{"formula": "hexagonal AlCu", "sg": "P-6m2, #187", "xc": "LDA", "unit cell volume [Å³]": 25.61, "number of formula units Z": 1}
{"formula": "monoclinic RbAgHgSe2", "sg": "C2/m, #12", "xc": "SevenNet-0 (machine-learned potential)", "remark": "doubtful: it relaxed to a cell whose proportions differ from the given one's by over 8%", "unit cell volume (Z = 4) [Å³]": 654.6}
{"formula": "NaCl-type GaTe", "xc": "PET-MAD-S 1.6 (machine-learned potential)", "unit cell volume (Z = 4) [Å³]": 201.4}
{"formula": "orthorhombic MgInBr3", "sg": "Pnma, #62", "xc": "LDA", "unit cell volume (Z = 4) [Å³]": 532.5}
{"formula": "trigonal TaMn3Ge2C2", "sg": "P3m1, #156", "xc": "HSE06", "remark": "doubtful", "unit cell volume [Å³]": 106.4, "number of formula units Z": 1}
{"formula": "tetragonal W2SiN", "sg": "P4/mmm, #123", "xc": "PBE", "unit cell volume (4 atoms) [Å³]": 52.73, "volume per atom [Å³]": 13.18}
{"formula": "tetragonal Hf2FeIr2CoGa2", "sg": "P-4m2, #115", "xc": "r2SCAN", "remark": "doubtful", "unit cell volume [Å³]": 118.0, "number of formula units Z": 1}
{"formula": "trigonal NaAgTiSe3", "sg": "P-31m, #162", "xc": "r²SCAN+rVV10", "unit cell volume [Å³]": 278.2, "number of formula units Z": 2, "volume per atom [Å³]": 23.18}
{"formula": "ZrSi5C3Ge3", "sg": "P3m1", "xc": "PBE", "unit cell volume (12 atoms) [Å³]": 201.8, "volume per atom [Å³]": 16.82}
{"formula": "monoclinic LaY3Al4O12", "sg": "Pm, #6", "xc": "r2SCAN", "unit cell volume [Å³]": 207.8, "number of atoms in the cell": 20, "volume per atom [Å³]": 10.39}
{"formula": "rock-salt CdS", "sg": "Fm-3m", "xc": "WC", "unit cell volume [Å³]": 158.5, "number of formula units Z": 4, "volume per atom [Å³]": 19.82}
{"formula": "orthorhombic LaLuO3", "xc": "r²SCAN+rVV10", "unit cell volume [Å³]": 291.6, "number of formula units Z": 4}
{"formula": "trigonal K3InV2O8", "sg": "P-3m1, #164", "xc": "r2SCAN", "unit cell volume [Å³]": 216.4, "number of formula units Z": 1}
{"formula": "monoclinic Al2InGaP4", "sg": "Pm, #6", "xc": "SCAN", "unit cell volume [Å³]": 172.4, "number of formula units Z": 1}
{"formula": "tetragonal Zr5MnSb2", "sg": "I4/mcm, #140", "xc": "r2SCAN", "unit cell volume (Z = 4) [Å³]": 689.3}
{"formula": "trigonal Ga2AlN3", "sg": "P3m1, #156", "xc": "r2SCAN", "unit cell volume [Å³]": 265.4, "number of atoms in the cell": 24}